Ca3Ge(SO4)2(OH)6·3H2O in P63/mmc / r2SCAN+SOC / valence spin splitting 0.00 meV / valence spin splitting coefficient α 0.00 eV Å / conduction spin splitting 0.00 meV / conduction spin splitting coefficient α 0.00 eV Å
Hf5ZrN4 in C2/m / DFT-r2SCAN / resistivity times mean free path along worst axis 28.2 ×10⁻¹⁶ Ω m²